First-principles data

| formula | symmetry | method | optical dielectric constant (real part, 633 nm) | imaginary part of the relative permittivity at 633 nm |
|---|---|---|---|---|
| MnFe8 | #139 | r2SCAN | -2.9 | 27 |
| Y4SnPS2 | #10 | r2SCAN | 4.5 | 7.9 |
| Er2Au2In | P4/mbm | r2SCAN | -9.9 | 16 |
| MgIr4Si6 | I-42m | r2SCAN | 9.4 | 7.9 |